First-principles data

With SevenNet-l3i5 (machine-learned potential), we obtain for the Fe-Pd-Ni compound FePd$_{3}$Ni$_{2}$ [P2/m] an atomic volume of 13.4 A^3/atom.
With r²SCAN+U, we obtain for the gallium vanadium oxide GaVO$_{3}$ [Pna2$_{1}$] an atomic volume of 10.4 A^3/atom.